NaHgH3 (sodium mercury hydride) (space group Pm-3m, #221)
functional: PET-MAD-S 1.6 (machine-learned potential)
volume of the conventional unit cell (5 atoms): 61.85 Å³
volume per atom: 12.37 Å³

TaNb2B4 (space group Immm)
functional: OFR2
volume of the conventional unit cell: 144.8 Å³
number of atoms in the cell: 14

ReSi2O6 (space group P-31m, #162)
functional: DFT (r2SCAN)
volume of the conventional unit cell (9 atoms): 80.01 Å³

Sc3HfTi2P6 (space group C2/m)
functional: DFT (r2SCAN)
volume of the conventional unit cell (Z = 2): 418.2 Å³